DFT results

Boltzmann equation in r2SCAN+U gives cubic TiV2O4 (No. 227) a relative contribution of phonon coherences to the lattice thermal conductivity at 300 K (BTE, r2SCAN+U) of 1.92 % and a mean relative phonon linewidth at 300 K (BTE, r2SCAN+U) of 0.68 %. Boltzmann equation in r2SCAN+U gives GaSbO4 (Cmmm) a relative contribution of phonon coherences to the lattice thermal conductivity at 300 K (BTE, r2SCAN+U) of 0.69 %, a lattice thermal conductivity anisotropy κ_max/κ_min at 300 K (r2SCAN+U, BTE) of 2.34, a minimum over directions of the lattice thermal conductivity κ_l at 300 K from Boltzmann transport using r2SCAN with a Hubbard U correction of 18.95 W/(m K), a mean relative phonon linewidth at 300 K (BTE, r2SCAN+U) of 0.93 %, a r2SCAN+U BTE lattice thermal conductivity κ_lat at 300 K, averaged over x, y and z of 33.29 W/(m K) and an orientationally averaged lattice contribution to the thermal conductivity for a crystallite size of 20 nm at 300 K (DFT+U, r2SCAN functional) of 10.32 W/(m K). Boltzmann equation in r2SCAN+U predicts that Ca2Cu3O5 (Cmmm) has a relative contribution of phonon coherences to the lattice thermal conductivity at 300 K (BTE, r2SCAN+U) of 11.79 % and a mean relative phonon linewidth at 300 K (BTE, r2SCAN+U) of 3.60 %. Boltzmann equation in r2SCAN+U predicts that CaMn2O4 marokite has a relative contribution of phonon coherences to the lattice thermal conductivity at 300 K (BTE, r2SCAN+U) of 9.41 % and a mean relative phonon linewidth at 300 K (BTE, r2SCAN+U) of 1.90 %.